HSE06, as a correction to r2SCAN+rVV10 run on Ge₃TeSe₂ (P3m1, no. 156), (112̄0) surface (remark: a learned potential puts a cut that couldn't be used 0.07 J/m² lower) finished: surface ionisation energy by HSE06 at the most stable face = 4.73 eV, surface electron affinity by HSE06 = 4.07 eV
HSE06, as a correction to r2SCAN run on Ba4Sr3O2(O2)5 (C2/m), (001) surface (remark: the crystal distorts in a learned potential) finished: surface ionisation energy by HSE06 at the most stable face = 2.12 eV, surface electron affinity by HSE06 = -1.30 eV